DFT results

r2SCAN+DMFT at 600 K with a fixed double counting gives tetragonal MgMnGe (P4/nmm) (double counting: fixed, bands: r2scan, kelvin: 600, wavelength: 5000) a paramagnet's gap in DMFT's optics of 0.0 eV, a reflectance at 5000 nm by DMFT of 74 %, an absorption coefficient at 5000 nm by DMFT of 16.9 per μm, a weight of the conductivity under 0.5 eV by DMFT, as a share of the bands' of 86 %, a solar absorptance of a flat surface by DMFT of 50 % and a daylight transmittance of a metal's 10 nm film by DMFT of 28 %. r2SCAN+DMFT at 600 K with no U on the anions and a fixed double counting predicts that tetragonal Li3Mn4As4 (P-42m) (double counting: fixed, bands: r2scan, kelvin: 600, wavelength: 5000) has a paramagnet's gap in DMFT's optics of 0.0 eV, a reflectance at 5000 nm by DMFT of 62 %, an absorption coefficient at 5000 nm by DMFT of 11.3 per μm, a weight of the conductivity under 0.5 eV by DMFT, as a share of the bands' of 39 %, a solar absorptance of a flat surface by DMFT of 62 % and a daylight transmittance of a metal's 10 nm film by DMFT of 46 %.